Simulation summary

At the r2SCAN level, ordered Ga0.75Al0.25N [Cm] shows an upper-bound estimate of the polarization reversal barrier E_b of 497 meV/atom, an upper limit of the intrinsic coercive field of 192 MV/cm and an E_nonpolar − E_polar of 416 meV/atom.